Calculated properties

Task: estimate the PBEsol+DMFT result for orthorhombic Ta3Ru3AgAl (Pmm2, orthorhombic).
Answer: γel 18.640 mJ/(mol K²)

Q: What does r²SCAN give for tetragonal MnPd4CuGa2 (P4/mmm, tetragonal)?
A: The distance to the convex hull is 18 meV per atom, the atomization energy per atom is 4.18 eV atom⁻¹, the electronic density of states at the Fermi level N(EF) is 0.34 per eV per atom, the γ_bare is 6.40 mJ/(mol K²) and the density is 10.02 g/cc.

Task: estimate the r²SCAN result for monoclinic La3Zn4In2 (C2/m, monoclinic).
Answer: distance to the convex hull 37 meV per atom, atomization energy per atom 2.99 eV atom⁻¹, electronic density of states at the Fermi level N(EF) 0.54 per eV per atom, γ_bare 11.52 mJ/(mol K²) and density 6.71 g/cc

Task: estimate the PBEsol+DMFT result for FeGe2 (I4/mcm) (+1.5% uniaxial strain along [001]).
Answer: γel 30.78 mJ/(mol K²)

Q: What does r2SCAN+rVV10 give for orthorhombic Ce4C2Br5 (Immm, orthorhombic)?
A: The atomization energy per atom is 5.26 eV atom⁻¹, the electronic density of states at the Fermi level N(EF) is 0.19 per eV per atom, the γ_bare is 5.0 mJ/(mol K²) and the density is 5.67 g/cc.

Task: estimate the r²SCAN result for trigonal Ca3Pt2Zn2P4 (P-3m1, trigonal).
Answer: distance to the convex hull 23 meV per atom, atomization energy per atom 4.17 eV atom⁻¹, electronic density of states at the Fermi level N(EF) 0.23 per eV per atom, γ_bare 6.1 mJ/(mol K²), density 5.90 g/cc and SOC-corrected formation energy -1.055 eV atom⁻¹

Q: What does r²SCAN give for orthorhombic CrRu6Ga5 (Cmmm, orthorhombic)?
A: The distance to the convex hull is 0.0 meV per atom, the atomization energy per atom is 4.92 eV atom⁻¹, the electronic density of states at the Fermi level N(EF) is 0.76 per eV per atom, the γ_bare is 21.6 mJ/(mol K²) and the density is 10.35 g/cc.

Task: estimate the r²SCAN result for monoclinic LaNiCu11 (C2/m, monoclinic).
Answer: distance to the convex hull 40 meV per atom, atomization energy per atom 4.01 eV atom⁻¹, electronic density of states at the Fermi level N(EF) 0.36 per eV per atom, γ_bare 10.9 mJ/(mol K²) and density 8.65 g/cc

Q: What does r²SCAN give for La6NiAg2 (P21/c)?
A: The distance to the convex hull is 56 meV per atom, the atomization energy per atom is 3.92 eV atom⁻¹, the electronic density of states at the Fermi level N(EF) is 1.14 per eV per atom, the γ_bare is 24.12 mJ/(mol K²) and the density is 6.42 g/cc.

Task: estimate the PBEsol+DMFT result for HfCuIr2Co2Al2 (P-4m2).
Answer: γel 8.968 mJ/(mol K²)

Q: What does r2SCAN+rVV10 give for 1T-TiSeS (P3m1)?
A: The distance to the convex hull is 0.0 meV per atom, the atomization energy per atom is 4.98 eV atom⁻¹, the electronic density of states at the Fermi level N(EF) is 0.11 per eV per atom, the γ_bare is 0.78 mJ/(mol K²) and the density is 4.25 g/cc.

Task: estimate the r²SCAN result for cubic MgTiNiZn (F-43m, cubic).
Answer: distance to the convex hull 81 meV per atom, atomization energy per atom 3.34 eV atom⁻¹, electronic density of states at the Fermi level N(EF) 0.58 per eV per atom, γ_bare 5.44 mJ/(mol K²) and density 5.65 g/cc

Q: What does PBEsol+DMFT give for hexagonal Mg3Y3RhPd2(10-10) surface (P-62m, hexagonal) (6.3 Å film)?
A: The γel is 7.101 mJ/(mol K²).

Q: What does PBEsol+DMFT give for the (100) surface of Ti4Ta4W3 (C2/m) (14.4 Å film)?
A: The γel is 37.49 mJ/(mol K²).

Q: What does r²SCAN give for orthorhombic Fe5Pt3 (Cmmm, orthorhombic)?
A: The distance to the convex hull is 32 meV per atom, the atomization energy per atom is 5.29 eV atom⁻¹, the electronic density of states at the Fermi level N(EF) is 0.55 per eV per atom, the γ_bare is 10.40 mJ/(mol K²), the density is 13.22 g/cc and the SOC-corrected formation energy is -0.234 eV atom⁻¹.

Task: estimate the r²SCAN result for rhombohedral Cr2IrN (R3m, rhombohedral).
Answer: distance to the convex hull 110 meV per atom, atomization energy per atom 5.17 eV atom⁻¹, electronic density of states at the Fermi level N(EF) 0.45 per eV per atom, γ_bare 4.28 mJ/(mol K²), density 11.57 g/cc and SOC-corrected formation energy -0.447 eV atom⁻¹